DFT results

Sr3Ag9In2 (space group C2/m), Al substituting for In, 1 in 4; r2SCAN+SOC; substitution energy 0.39 eV